r²SCAN predicts that YNi₄Zn₂ (I4/mmm, No. 139) has an unscreened free-electron (Drude) plasma energy of 4.11 eV, an unscreened plasma energy (minimum over polarisation directions) of 3.26 eV, a lowest volume plasmon energy Ep of 13.67 eV, a LSPR quality factor −ε′/ε″ (λ = 633 nm) of 0.27, a percentage of solar radiation absorbed by an opaque slab of 36 % and a visible light transmittance of a 10 nm film of 21 %.
r²SCAN predicts that La₂Pd₃P₄ (P4̄m2, No. 115) has an unscreened free-electron (Drude) plasma energy of 3.47 eV, an unscreened plasma energy (minimum over polarisation directions) of 2.59 eV, a lowest volume plasmon energy Ep of 15.77 eV, a percentage of solar radiation absorbed by an opaque slab of 55 %, a visible light transmittance of a 10 nm film of 36 % and a spectral extent of optical hyperbolicity of 0.00 eV.
r²SCAN predicts that Sc2TiNi2 (Immm) has an unscreened free-electron (Drude) plasma energy of 3.04 eV, an unscreened plasma energy (minimum over polarisation directions) of 2.94 eV, a lowest volume plasmon energy Ep of 14.11 eV, a LSPR quality factor −ε′/ε″ (λ = 633 nm) of 0.33, a percentage of solar radiation absorbed by an opaque slab of 40 % and a visible light transmittance of a 10 nm film of 29 %.
r²SCAN gives Y2Co2B2C (C2/m) an unscreened free-electron (Drude) plasma energy of 3.07 eV, an unscreened plasma energy (minimum over polarisation directions) of 2.41 eV, a lowest volume plasmon energy Ep of 15.28 eV, a percentage of solar radiation absorbed by an opaque slab of 49 %, a visible light transmittance of a 10 nm film of 29 % and a spectral extent of optical hyperbolicity of 0.00 eV.
r²SCAN predicts that Y₃Pd₇As₄ (C2/m, No. 12) has an unscreened free-electron (Drude) plasma energy of 2.58 eV, an unscreened plasma energy (minimum over polarisation directions) of 2.12 eV, a lowest volume plasmon energy Ep of 14.27 eV, a percentage of solar radiation absorbed by an opaque slab of 50 %, a visible light transmittance of a 10 nm film of 30 % and a spectral extent of optical hyperbolicity of 0.00 eV.
r²SCAN gives BaIrGa₃ (Imma, No. 74) an unscreened free-electron (Drude) plasma energy of 1.88 eV, an unscreened plasma energy (minimum over polarisation directions) of 1.82 eV, a lowest volume plasmon energy Ep of 12.40 eV, a percentage of solar radiation absorbed by an opaque slab of 49 %, a visible light transmittance of a 10 nm film of 21 % and a spectral extent of optical hyperbolicity of 0.00 eV.
r²SCAN predicts that YCuGa (Pnma, No. 62) has an unscreened free-electron (Drude) plasma energy of 3.74 eV, an unscreened plasma energy (minimum over polarisation directions) of 3.41 eV, a lowest volume plasmon energy Ep of 13.67 eV, a LSPR quality factor −ε′/ε″ (λ = 633 nm) of 0.47, a percentage of solar radiation absorbed by an opaque slab of 43 % and a visible light transmittance of a 10 nm film of 38 %.
r²SCAN gives Ti₆Sn₂C (P3̄m1, No. 164) an unscreened free-electron (Drude) plasma energy of 1.14 eV, an unscreened plasma energy (minimum over polarisation directions) of 1.07 eV, a lowest volume plasmon energy Ep of 17.33 eV, a percentage of solar radiation absorbed by an opaque slab of 47 %, a visible light transmittance of a 10 nm film of 30 % and a spectral extent of optical hyperbolicity of 0.00 eV.
r²SCAN predicts that CrCo₅Al₄ (P4/mmm, No. 123) has an unscreened free-electron (Drude) plasma energy of 3.03 eV, an unscreened plasma energy (minimum over polarisation directions) of 2.64 eV, a lowest volume plasmon energy Ep of 18.53 eV, a percentage of solar radiation absorbed by an opaque slab of 47 %, a visible light transmittance of a 10 nm film of 24 % and a spectral extent of optical hyperbolicity of 0.00 eV.
r²SCAN predicts that ScPdPt (Cmcm) has an unscreened free-electron (Drude) plasma energy of 5.00 eV, an unscreened plasma energy (minimum over polarisation directions) of 4.50 eV, a lowest volume plasmon energy Ep of 9.02 eV, a percentage of solar radiation absorbed by an opaque slab of 41 %, a visible light transmittance of a 10 nm film of 24 % and a spectral extent of optical hyperbolicity of 0.00 eV.
r2SCAN+rVV10 gives InSb3 (Cmcm) an unscreened free-electron (Drude) plasma energy of 5.29 eV, an unscreened plasma energy (minimum over polarisation directions) of 3.89 eV, a lowest volume plasmon energy Ep of 14.38 eV, a LSPR quality factor −ε′/ε″ (λ = 633 nm) of 0.49, a percentage of solar radiation absorbed by an opaque slab of 29 % and a visible light transmittance of a 10 nm film of 12 %.
r²SCAN predicts that ScRu₆P₄ (P6̄m2, No. 187) has an unscreened free-electron (Drude) plasma energy of 3.04 eV, an unscreened plasma energy (minimum over polarisation directions) of 2.06 eV, a lowest volume plasmon energy Ep of 9.66 eV, a percentage of solar radiation absorbed by an opaque slab of 44 %, a visible light transmittance of a 10 nm film of 18 % and a spectral extent of optical hyperbolicity of 0.16 eV.
r²SCAN gives KCu₄Se₃ (P4/mmm, No. 123) an unscreened free-electron (Drude) plasma energy of 2.27 eV, an unscreened plasma energy (minimum over polarisation directions) of 1.24 eV, a lowest volume plasmon energy Ep of 1.10 eV, an optical transparency window width ΔE above the plasmon of 0.34 eV, a percentage of solar radiation absorbed by an opaque slab of 72 % and a visible light transmittance of a 10 nm film of 72 %.
r²SCAN predicts that Ni₇Ge₄ (P6̄m2, No. 187) has an unscreened free-electron (Drude) plasma energy of 4.93 eV, an unscreened plasma energy (minimum over polarisation directions) of 3.46 eV, a lowest volume plasmon energy Ep of 19.42 eV, a LSPR quality factor −ε′/ε″ (λ = 633 nm) of 0.19, a percentage of solar radiation absorbed by an opaque slab of 42 % and a visible light transmittance of a 10 nm film of 35 %.
r²SCAN predicts that CeNi₂Sn₂ (I4/mmm, No. 139) has an unscreened free-electron (Drude) plasma energy of 3.72 eV, an unscreened plasma energy (minimum over polarisation directions) of 3.60 eV, a percentage of solar radiation absorbed by an opaque slab of 48 %, a visible light transmittance of a 10 nm film of 43 % and an average interband ε₂ between 800 and 2500 nm of 25.
r²SCAN gives MgRhSn₂ (Cmcm, No. 63) an unscreened free-electron (Drude) plasma energy of 4.37 eV, an unscreened plasma energy (minimum over polarisation directions) of 3.66 eV, a lowest volume plasmon energy Ep of 15.40 eV, a percentage of solar radiation absorbed by an opaque slab of 44 %, a visible light transmittance of a 10 nm film of 21 % and a spectral extent of optical hyperbolicity of 0.00 eV.